We ran r2SCAN on MoSi2-type PdTi<sub>2</sub> (I4/mmm, #139) and found that its specific heat at 300 K is 0.356 J/(g K) and its electrons part of heat capacity is 1.2 J/(mol K).

When cubic ordered MgSe<sub>0.75</sub>S<sub>0.25</sub> (Pm-3m, #221) is calculated with r2SCAN, the vibrational entropy (50 K) is 4.6 J/(mol K), the vibrational entropy (100 K) is 18.8 J/(mol K), the vibrational entropy (200 K) is 44.8 J/(mol K), the vibrational entropy (298 K) is 62.8 J/(mol K), the vibrational entropy (600 K) is 96.4 J/(mol K) and the vibrational entropy (1000 K) is 121.6 J/(mol K).